Calculated properties

CuVF6 (R-3)
functional: TM
mean electron mass: 1.33 electron masses

Li3AlSb2 (Ibam, no. 72)
functional: DFT (r2SCAN)
mean electron mass: 0.37 electron masses